Within MS-PBEl, Ti2CGe MAX phase in P63/mmc is found to have a conventional cell volume of 106.7 Å³ and a number of atoms in the cell of 8. Hg2 Li1 Pd2 Y3 in R-3m, No. 166 was studied in DFT-PBE, where its conventional cell volume (hexagonal axes, 24 atoms) equals 595.1 Å³ and its volume per atom equals 24.80 Å³. Within r2SCAN+rVV10, H1 I1 O2 Pb2 in C2/m, No. 12 is found to have a conventional cell volume (24 atoms) of 597.8 Å³. Within SCAN, MgScNO in P4/mmm is found to have a conventional cell volume (Z = 1) of 42.19 Å³. RhPdO2 delafossite was studied in DFT-r2SCAN, where its conventional cell volume (hexagonal axes) equals 144.3 Å³ and its number of formula units Z equals 3. Within r2SCAN+rVV10, FrRbTe2 in Pnma is found to have a conventional cell volume (Z = 4) of 814.2 Å³ and a volume per atom of 50.89 Å³. K1 N1 S3 in R3m, No. 160 was studied in DFT-r2SCAN, where its conventional cell volume (hexagonal axes, 15 atoms) equals 363.2 Å³. ZrFe4Pt in F-43m was studied in DFT-r2SCAN, where its conventional cell volume (Z = 4) equals 331.2 Å³ and its volume per atom equals 13.80 Å³. Co6 Ge6 Ti1 in P6/mmm, No. 191 was studied in DFT-PBEsol, where its conventional cell volume (13 atoms) equals 162.1 Å³. Within DFT-r2SCAN, PbSn4S5 in R-3m is found to have a conventional cell volume (hexagonal axes, 30 atoms) of 748.6 Å³. Within r2SCAN+rVV10, Ge3 Se4 in P212121, No. 19 is found to have a conventional cell volume (28 atoms) of 724.6 Å³ and a volume per atom of 25.88 Å³. Ag4Zn2Sn2SOTe6 in Cm was studied in MACE-MPA-0 (machine-learned potential), where its conventional cell volume equals 924.4 Å³ and its number of formula units Z equals 2. Within DFT-r2SCAN, S4 Sc1 Y4 in I4/m, No. 87 is found to have a conventional cell volume of 397.9 Å³, a number of atoms in the cell of 18 and a volume per atom of 22.10 Å³. Within PET-OMat-S (machine-learned potential), Ca1 Mg3 Te4 in P-43m, No. 215 is found to have a conventional cell volume (8 atoms) of 295.9 Å³. Within r2SCAN+U, Cr1 F7 Zn1 in Imma, No. 74 is found to have a conventional cell volume of 497.9 Å³, a number of formula units Z of 4 and a volume per atom of 13.83 Å³. Ba3 Ga1 N4 Ti1 in Cmcm, No. 63 was studied in DFT-r2SCAN, where its conventional cell volume (36 atoms) equals 805.0 Å³. Within vdW-DF2, Cu2 Ni1 in P-3m1, No. 164 is found to have a conventional cell volume of 37.51 Å³ and a number of atoms in the cell of 3. Am2 La1 N3 in C2/m, No. 12 was studied in DFT-r2SCAN, where its conventional cell volume (24 atoms) equals 396.0 Å³. Rh3 Ru5 in Im-3m, No. 229 was studied in DFT-r2SCAN, where its conventional cell volume (16 atoms) equals 231.0 Å³. Within DFT-PBEsol, Co4 Ir1 Rh2 in C2/m, No. 12 is found to have a conventional cell volume of 167.8 Å³ and a number of atoms in the cell of 14. barium metavanadate in Pbam, No. 55 was studied in r2SCAN+rVV10, where its conventional cell volume (Z = 2) equals 231.1 Å³ and its volume per atom equals 12.84 Å³. Zn6S5Te in C2 was studied in Stillinger-Weber (force field), where its conventional cell volume equals 511.8 Å³, its number of formula units Z equals 2 and its volume per atom equals 21.33 Å³. B1 Hf4 N4 Ti1 in I4/m, No. 87 was studied in MACE-MPA-0 (machine-learned potential), where its conventional cell volume equals 232.3 Å³, its number of formula units Z equals 2 and its volume per atom equals 11.61 Å³. Within DFT-r2SCAN, Co2 Fe1 Zn1 in P4/mmm, No. 123 is found to have a conventional cell volume of 46.33 Å³, a number of atoms in the cell of 4 and a volume per atom of 11.58 Å³.